Simulation summary

Within r2SCANh, orthorhombic Cu₃VSe₂S₂ (Cmm2, orthorhombic) is found to have an E_f of -0.69 eV atom⁻¹.

trigonal LiSc₂Hf₄Hg₂B₁₂ (P-3m1, trigonal) was studied in r²SCAN, where its volume per atom equals 11.5 Å3/atom.

Within HSE06+D3(BJ), Sr3Bi2Se4Te2 (R-3m) (on the lattice of Sr3Bi2S4Te2) (remark: without LO-TO splitting) is found to have a top zone-centre optical mode of 221 cm⁻¹.

Within r2SCAN+rVV10, tetragonal MgZnTe₂ (I-42d, tetragonal) (temperature: 300 K) is found to have a κL of 12 W m-1 K-1, a phonon thermal conductivity of the isotopically pure crystal of 12 W m-1 K-1, a lattice thermal conductivity at a grain size of 100 nm of 4.0 W m-1 K-1, a phonon thermal diffusivity of 9.3 mm²/s, an isochoric heat capacity per unit volume of 1.28 MJ/(m³ K) and a mode-heat-capacity-weighted average anharmonic linewidth as a percentage of frequency of 0.99.

The point defect Va_Mg in tetragonal magnesium germanium diarsenide (MgGeAs₂) (I-42d, tetragonal) was studied in r2SCAN with HSE06 band edges, where its unpaired-electron count n_unp at a net charge of +2 equals 0.00, its unpaired-electron count n_unp at a net charge of +1 equals 1, its unpaired-electron count n_unp at a net charge of 0 equals 0.00, its unpaired-electron count n_unp at a net charge of -1 equals 1 and its unpaired-electron count n_unp at a net charge of -2 equals 0.00.

orthorhombic ScZr₃ (Imm2, orthorhombic) was studied in r²SCAN, where its g(EF) equals 0.77 per eV per atom.

cubic TiMnCoSn (F-43m, cubic) was studied in r2SCAN+rVV10, where its computed Eg equals 0.17 eV.

Within HSE06+D3, monoclinic C₁₈H₁₀Cl₂O₂Te₂ (P2₁/c, monoclinic) is found to have a computed Eg of 1.69 eV.

Within r²SCAN, a dilute As impurity in orthorhombic Ru₂Si (Pnma, orthorhombic) (remark: it replaces Si) is found to have a dissolution energy at saturation of 0.33 eV and a solute-induced volume change of 2.5 Å³ per solute atom.

Within r²SCAN, Sn-119 Mossbauer data on orthorhombic Cu₆SnGe (Pmm2, orthorhombic) is found to have an isomeric shift of Sn referred to CaSnO₃ or SnO₂ of 1.56 mm/s, a Sn quadrupole splitting of -0.21 mm/s, an EFG tensor eigenvalue Vzz for Sn of 2.53 ×10²¹ V/m² and a tin electric field gradient (EFG) asymmetry parameter of 0.24.

Within r2SCAN+rVV10, an orthorhombic BaTeS₃(111) slab (Pnma, orthorhombic) is found to have a surface ionisation potential from a semi-local functional of 5.89 eV and a surface semilocal EA of 3.76 eV.

Y2MgAl (P4/mmm) was studied in PET-OMat-S (machine-learned potential), where its c44 equals 52.63 GPa, its Poisson's ratio (Hill) equals 0.267, its polycrystalline longitudinal elastic wave velocity vl equals 4.811 km/s, its shear sound speed (polycrystalline) equals 2.714 km/s and its θD from the mean sound velocity equals 306.0 K.